Simulation summary

| compound | space group | system | functional | lattice contribution to the thermal conductivity along a within one grain of size 100 nm [W/m·K] | intragranular κ_lat along the b axis (grain size 100 nm) [W/m·K] | κL along c in a single 100 nm grain [W/m·K] |
|---|---|---|---|---|---|---|
| LaPtAlO6 | P312 | at 300 K | r2SCAN | 3.2 | 3.2 | 2.9 |
| monoclinic copper indium aluminum selenide CuInAl4Se8 | C2, no. 5 | at 300 kelvin | r2SCAN | 2.4 | 2.6 | 2.4 |